Simulation summary

r²SCAN+rVV10 run on ZnMnPN3 (P21, no. 4) finished: total magnetic moment per atom = 0.0 μB/atom
r²SCAN+rVV10 run on ZrF3 (P63/mcm) finished: total magnetic moment per atom = 0.0 μB/atom
r²SCAN+D4 run on TiPO3N (Ama2) finished: total magnetic moment per atom = 0.0 μB/atom
r²SCAN+rVV10 run on NaGeI3 (R3c, no. 161) finished: total magnetic moment per atom = 0.0 μB/atom